DFT results

Sr2AgO2At in No. 166 | r2SCAN | net magnetization: 0.0 Bohr magnetons per atom
LiCrO2 in R3m | r²SCAN+U | calculated Eg (direct): 3.09 eV
BaCrHO2 in No. 40 | r2SCAN | V/N: 13 A^3/atom
CuBe in Cmcm | PBEsol with the coupling to phonons | Sommerfeld constant γ: 1.52 mJ/(mol K²)